- Cd4SSe2Te (P4/mmm): SevenNet-l3i5 (machine-learned potential) cell volume V 195.6 Å³, number of atoms in the cell 8
- CsMgTiBr6 (C2): r²SCAN+U+rVV10 cell volume V 646.2 Å³, number of formula units Z 2, volume per atom 35.90 Å³
- Zn4SnSiO8 (F-43m): optB86b-vdW cell volume V (56 atoms) 607.3 Å³
- Ba2TbVO6 (Fm-3m): DFT-r2SCAN cell volume V (Z = 4) 567.2 Å³
- In2AlP3 (Imm2): PET-MAD-S 1.6 (machine-learned potential) cell volume V 286.0 Å³, number of atoms in the cell 12
- Ca4Rh5P5 (Cmcm): r²SCAN+rVV10 cell volume V (Z = 4) 986.7 Å³
- wurtzite zinc oxide (P63mc): DFT-PBE cell volume V 49.18 Å³, number of atoms in the cell 4
- GeZrO3 (Pm-3m): MACE-MPA-0 (machine-learned potential) cell volume V 71.75 Å³, number of atoms in the cell 5
- CsCd4Bi3 (P4/mmm): DFT-r2SCAN cell volume V 274.4 Å³, number of atoms in the cell 8
- GaAl3PNAs2 (Cm): PET-OMAD-S (machine-learned potential) cell volume V (Z = 2) 296.4 Å³, volume per atom 18.52 Å³
- La8Co4O17 (C2): PBE+U cell volume V 780.1 Å³, number of atoms in the cell 58, volume per atom 13.45 Å³
- Ru2CoNiAl4 (P4mm): HSE12 cell volume V (8 atoms) 98.56 Å³, volume per atom 12.32 Å³
- Bi7SbTe12 (Pm): rev-vdW-DF2 cell volume V (20 atoms) 689.3 Å³
- PbCdSSe (R3m): DFT-PBEsol cell volume V (hexagonal axes) 286.2 Å³, number of atoms in the cell 12
- K2NiAs2 (Cmcm): DFT (LDA) cell volume V (Z = 4) 485.0 Å³, volume per atom 24.25 Å³
- HgZn2Te3 (Cc): DFT-r2SCAN cell volume V (Z = 4) 735.6 Å³
- Mo6W5Ru (Immm): PET-OMat-S (machine-learned potential) cell volume V 379.3 Å³, number of atoms in the cell 24
- Au2CdSn (P21/m): DFT-r2SCAN cell volume V (8 atoms) 169.8 Å³, volume per atom 21.23 Å³
- ScTiFe2C (P4/mmm): DFT-r2SCAN (remark: doubtful: a missing or small moment may come from starting with too little spin, or none) cell volume V (Z = 1) 61.87 Å³
- BaSnScNbO6 (R3m): DFT-PBEsol cell volume V (hexagonal axes, 30 atoms) 411.3 Å³
- AsAlNSb (P3m1): DFT-r2SCAN cell volume V 83.18 Å³, number of formula units Z 1, volume per atom 20.80 Å³
- Pb3SSe2 (C2/m): DFT-PBEsol cell volume V (12 atoms) 329.6 Å³
- P4O9 (R-3m): r²SCAN+D4 cell volume V (hexagonal axes) 1016 Å³, number of formula units Z 6
- Mg3Pt2Cu (P4/mmm): DFT-HSE06 cell volume V 93.43 Å³, number of atoms in the cell 6, volume per atom 15.57 Å³